Computed values

| formula | space group | functional | spin polarisation near the Fermi level [%] | largest single-site spin moment (m_max) [μ_B] |
|---|---|---|---|---|
| HoFe3Zn2 intermetallic | P6/mmm, No. 191 | DFT (PBEsol) | -64.70 | 3.564 |